{"formula": "GeAs2Te4", "sg": "R-3m", "case": "neutral Te vacancy (VTe), Te-rich growth conditions, 6c site at fractional coordinates (0, 0, 0.13)", "xc": "r²SCAN+rVV10", "change in net magnetic moment [Bohr magnetons]": 0.0}
{"formula": "columbite-type Nb2NiO6", "case": "neutral Nb vacancy (VNb), in the niobium-rich limit", "xc": "r²SCAN+U", "change in net magnetic moment [Bohr magnetons]": -3}